Task: estimate the BLYP result for rutile-type SiO₂.
Answer: volume of the unit cell 50.07 Å³ and number of atoms in the cell 6

Task: estimate the r2SCAN meta-GGA result for Mg₃Pb₂ intermetallic (R-3c).
Answer: volume of the unit cell (hexagonal axes) 798.3 Å³ and number of atoms in the cell 30

Q: What does r2SCAN+U give for Ba₂NiTeO₆ (Fm-3m)?
A: The volume of the unit cell (40 atoms) is 535.2 Å³ and the volume per atom is 13.38 Å³.

Task: estimate the rigid-ion Morse (force field) result for rhombohedral BaTiO₃ (R3m) (remark: doubtful).
Answer: volume of the unit cell (hexagonal axes) 192.4 Å³ and number of atoms in the cell 15

Q: What does r2SCAN meta-GGA give for AuCdSb (F-43m)?
A: The volume of the unit cell is 288.1 Å³ and the number of atoms in the cell is 12.

Q: What does GGA-PBEsol give for Zr2Ir (I4/mcm)?
A: The volume of the unit cell (12 atoms) is 235.9 Å³ and the volume per atom is 19.66 Å³.

Task: estimate the vdW-DF3-opt1 result for the vanadium carbide V₄C₃ (Cmmm).
Answer: volume of the unit cell 136.5 Å³ and number of atoms in the cell 14

Q: What does rev-vdW-DF2 give for MnNiSeS (Pmm2)?
A: The volume of the unit cell is 68.74 Å³ and the number of formula units Z is 1.